HSE06+D3 predicts that LiAg2PCl6 (R3) has a calculated direct band gap of 4.450 eV.